DFT results

Li5 O4 Sc1 (#10) by DFT (r2SCAN) -> conventional cell volume (Z = 1) 87.60 Å³
Ag1 La1 (#62) by DFT (PBEsol) -> unit cell volume 217.4 Å³, number of formula units Z 4
Cs4NaPbNS3 (P-1) by DFT (r2SCAN) -> cell volume V (Z = 2) 777.6 Å³
BaMn(AsO4)2 (C2/m) by r2SCAN+U -> conventional cell volume 335.5 Å³, number of formula units Z 2
RbGaC9Te2 (Fmmm) by DFT (r2SCAN) -> unit cell volume (Z = 8) 2016 Å³, volume per atom 19.38 Å³
Au1 Pd1 Ti4 (#123) by PET-OMat-S (machine-learned potential) -> cell volume (Z = 1) 100.4 Å³
sphalerite ZnTe by AM05 -> unit-cell volume (8 atoms) 226.1 Å³, volume per atom 28.26 Å³
Al2 La1 Pd1 (#63) by DFT (r2SCAN) -> unit cell volume (16 atoms) 344.0 Å³